With PBEsol+D3(BJ), we obtain for Mg2SiGePSb3 [P1] a directionally averaged hole effective mass (harmonic mean) of 0.188 m0 and an energy relative to the composition-weighted average of Mg2Si2PSb3 and Mg2Ge2PSb3 in their C2 forms of -0.659 meV per atom. With r²SCAN, we obtain for KLi2SeCl [I4mm] a directionally averaged hole effective mass (harmonic mean) of 1.549 m0. With r²SCAN, we obtain for SrTa4O11 [P6_322] (uniaxial strain ε = -1% along [1-100]) a directionally averaged hole effective mass (harmonic mean) of 1.374 m0, an E(ε) − E(0) of 0.114 meV per atom and a uniaxial stress σ (positive in tension) of -0.412 GPa. With r²SCAN, we obtain for LiZrRhSi [F-43m] a directionally averaged hole effective mass (harmonic mean) of 0.920 m0, a GH of 75.00 GPa, a Young's modulus (Voigt–Reuss–Hill average) of 193.5 GPa, a c11 of 218.6 GPa and a c12 of 120.8 GPa. Calculations on an isolated sheet of Sn2S3Se with PBEsol yield a directionally averaged hole effective mass (harmonic mean) of 0.339 m0. Calculations on ZnSnAsP [P-4] (2 + 2 superlattice) with HSE06 yield a directionally averaged hole effective mass (harmonic mean) of 0.152 m0. With MGGAC, we obtain for InAl3AsSb3 [Amm2] a directionally averaged hole effective mass (harmonic mean) of 0.264 m0. Calculations on C6H8I2N2Ni [P2/c] with LDA (remark: doubtful) yield a directionally averaged hole effective mass (harmonic mean) of 3.772 m0. With rVV10, we obtain for an isolated sheet of Hf2SSe3 [P2_1/m] (1L) a directionally averaged hole effective mass (harmonic mean) of 0.194 m0. Calculations on Cs5CuSb2 [R-3m] with LDA yield a directionally averaged hole effective mass (harmonic mean) of 0.913 m0. With rev-vdW-DF2, we obtain for CdPb3Se2STe [Cm] (remark: doubtful) a directionally averaged hole effective mass (harmonic mean) of 0.517 m0. Calculations on Cd3AsBr3 [Pm] with OFR2 yield a directionally averaged hole effective mass (harmonic mean) of 0.258 m0. Calculations on C8H7BrO2 [P-1] (under 4 GPa pressure) with rVV10 (remark: doubtful: two programs disagree under rVV10) yield a directionally averaged hole effective mass (harmonic mean) of 2.030 m0. Calculations on Li2HgSiS2Se2 [Fmm2] with HSE06 (remark: doubtful) yield a directionally averaged hole effective mass (harmonic mean) of 0.958 m0. Calculations on KAgNaIrH6 [F-43m] with LDA yield a directionally averaged hole effective mass (harmonic mean) of 1.323 m0 and a highest Gamma-point phonon wavenumber of the calculated cell of 2225 cm⁻¹. With r2SCAN+D3(BJ), we obtain for C4OS5 [Pc] a directionally averaged hole effective mass (harmonic mean) of 1.902 m0. With TPSS, we obtain for CdAt2 [P-3m1] a directionally averaged hole effective mass (harmonic mean) of 0.558 m0. Calculations on NaAgMgSnS4 [I-4] with BLYP (remark: doubtful) yield a directionally averaged hole effective mass (harmonic mean) of 1.558 m0. Calculations on Cs2LiAlH6 [Fm-3m] (on the lattice of Rb2LiAlH6) with TASK yield a directionally averaged hole effective mass (harmonic mean) of 0.915 m0 and a median of the optical transition energies of 9.853 eV. With TASK, we obtain for SrB2PtO6 [R-3] ((0001) biaxial strain, ε = -1.2%) a directionally averaged hole effective mass (harmonic mean) of 2.387 m0. With BEEF-vdW, we obtain for PtN2O2 [R-3m] (remark: doubtful) a directionally averaged hole effective mass (harmonic mean) of 4.068 m0. Calculations on CaCdPH [R-3m] (constrained to the CaZnPH lattice) with MS-B86bl yield a directionally averaged hole effective mass (harmonic mean) of 0.248 m0. With r2SCAN+D3(BJ), we obtain for C2H2N4O12 [P2_1/c] ((010) biaxial strain, ε = -2.4%) a directionally averaged hole effective mass (harmonic mean) of 3.224 m0, an E(ε) − E(0) of 0.958 meV per atom and a ⟨σ∥⟩ (tension positive) of -0.620 GPa. Calculations on RaMg2S2O [Immm] with TASK yield a directionally averaged hole effective mass (harmonic mean) of 0.682 m0. Calculations on NaSrHfNbO6 [F-43m] (+3% (001) biaxial strain, out-of-plane dimension fixed) with r²SCAN (remark: doubtful) yield a directionally averaged hole effective mass (harmonic mean) of 1.531 m0. Calculations on Ag2AlBTe2Se2 [C2] with r²SCAN (remark: doubtful) yield a directionally averaged hole effective mass (harmonic mean) of 0.711 m0. Calculations on K2PdHg2Cl8 [C2/m] ((100) biaxial strain, ε = -1.5%) with PBEsol (remark: doubtful) yield a directionally averaged hole effective mass (harmonic mean) of 2.493 m0. With r²SCAN, we obtain for Al2SSe2 [Cm] a directionally averaged hole effective mass (harmonic mean) of 0.859 m0. With MN15-L, we obtain for Rb6Te2SeS [P3] a directionally averaged hole effective mass (harmonic mean) of 1.718 m0. With HSE12+SOC, we obtain for KNaHg2Br6 [R-3] (remark: doubtful) a directionally averaged hole effective mass (harmonic mean) of 1.335 m0. Calculations on magnesium germanium nitride [R-3m] with mBJ yield a directionally averaged hole effective mass (harmonic mean) of 0.752 m0. Calculations on Rb2AuBr [R-3m] with SG4 yield a directionally averaged hole effective mass (harmonic mean) of 3.236 m0.